Calculations on AlCrO$_3$ (space group R3c, no. 161) (temperature: 600, mass of: Al, mass: 52.0) with Boltzmann equation in r²SCAN+U, with Al's mass set to 52 yield a mean relative phonon linewidth at 600 K (BTE, r2SCAN+U, one element's mass changed) of 1.86 %, a relative coherence contribution to the lattice thermal conductivity at 600 K (BTE, r2SCAN+U, mass of one element modified) of 4.44 %, a four-phonon scattering fraction for heat-carrying phonons at 600 K (BTE, r2SCAN+U, one element's mass changed) of 5.7 % and a phonon MFP at 50% κ$_L$ accumulation at 600 K from the r2SCAN+U BTE with the atomic mass of one element modified of 28.9 nm.